CsOH (Pnma), p-type transport by HSE06 + spin-orbit coupling -> Seebeck coefficient S at T = 600 K and doping concentration 1e+18 cm⁻³ 875 uV/K, Seebeck coefficient S at T = 600 K and doping concentration 1e+19 cm⁻³ 676 uV/K, Seebeck coefficient S at T = 600 K and doping concentration 1e+20 cm⁻³ 478 uV/K, Seebeck coefficient S at T = 600 K and doping concentration 1e+21 cm⁻³ 280 uV/K
ordered Mg0.8Zn0.2O (C2/m), n-type conduction by r2SCAN + spin-orbit coupling -> Seebeck coefficient S at T = 600 K and doping concentration 1e+18 cm⁻³ -450 uV/K, Seebeck coefficient S at T = 600 K and doping concentration 1e+19 cm⁻³ -256 uV/K, Seebeck coefficient S at T = 600 K and doping concentration 1e+20 cm⁻³ -95 uV/K